First-principles data

Task: estimate the r²SCAN+rVV10 result for Ba₄Ta₂O₉(0001) covered by SrIn₂P₂(0001).
Answer: work of separation per unit area 0.598 J/m², minimum atom–atom distance between film and substrate 2.13 Å and interfacial dipole 2.87 eV

Task: estimate the r²SCAN+rVV10 result for GaSnBi (I4mm).
Answer: DOS at EF with SOC 0.47 per eV per atom